DFT results

Formula  Symmetry  System  Functional  Remark  Result
CeBiCl$_6$  C2/m, #12  -  r²SCAN+rVV10  -  sizes of spin moments (with spin-orbit coupling, Ce) 0.98 μB; net spin moment (with spin-orbit coupling) 0.99 μB per formula unit
GdAu$_2$Zn$_3$  P6/mmm, #191  -  r2SCAN  -  states at Fermi level with spin-orbit coupling 0.40 per eV per atom
B11 TiAu  P4/nmm, #129  calcium-on-titanium substitution, 1-in-16 replacement  MACE-MPA-0 (machine-learned potential)  -  substitution energy 1.48 eV
lithium thioantimonite  Pna2$_1$, #33  -  r2SCAN  -  spontaneous polarisation 7.7 μC/cm²; switching barrier upper bound 19.6 meV/atom; polar well depth upper bound 19.6 meV/atom; ideal switching field upper bound 41.3 MV/cm; non-polar reference's energy above the crystal 19.6 meV/atom
C-type yttrium oxide  -  aluminum–aluminum complex (Al$_{Y}$–Al$_{Y}$)  PBE0  -  binding energy (positive if they attract) (Al_Y(0) + Al_Y(+1) → Al_Y–Al_Y(+1)) 0.76 eV; binding energy (positive if they attract) (Al_Y(0) + Al_Y(0) → Al_Y–Al_Y(0)) 0.41 eV; binding energy (positive if they attract) (Al_Y(-1) + Al_Y(0) → Al_Y–Al_Y(-1)) 0.53 eV
KNaGe$_2$H$_6$  Pm, #6  -  PBEsol  -  bulk modulus 13 GPa
Ba$_3$LaFe$_2$O$_9$  P$\bar{3}$m1, #164  -  r²SCAN+U  -  volume 14.2 Å³ per atom
In$_2$Ga$_2$STe$_3$  P3m1, #156  -  HSE06+D3(BJ)  -  computed smallest direct gap 0.992 eV
Ta$_5$W  Cmmm, #65  -  r2SCAN  -  nearest neighbours (Ta–W) 2.78 Å; nearest neighbours (Ta–Ta) 2.84 Å
NbCdGa2  P4/mmm  -  HSE06  -  computed band gap 0.00 eV
Tl2SbF5  Cmcm  -  r²SCAN+rVV10  -  hole mass (along a) 1.1 m_e; hole mass (along b) 2.7 m_e; hole mass (along c) 3.2 m_e
SrCuP$_2$O$_7$  P2$_1$/c, #14  -  r²SCAN shifted to the HSE06 gap  -  refractive index at 589 nm (nearly perpendicular to the bc plane) 1.63; refractive index at 589 nm (along b) 1.68; refractive index at 589 nm (at 8° from c) 1.68
a-ZrO$_2$  -  oxygen vacancy  HSE06  this method failed its lab check; a learned potential made the glass; the carrier often lies away from the defect  standard deviation over sites of the transition level above valence band (0/-2) 0.16 eV; standard deviation over sites of the transition level above valence band (+1/-2) 0.11 eV
CaZn$_3$O$_4$  Cm, #8  -  r2SCAN  -  volume 13.1 Å³ per atom
TiFeCuSn  F$\bar{4}$3m, #216  -  r2SCAN  -  formation energy -0.12 eV per atom
MgZnO2  Pmc21  Fe on Mg's site  r²SCAN with HSE06 band edges  -  transition level above valence band (+1/0) 3.30 eV; transition level below conduction band (+1/0) 0.55 eV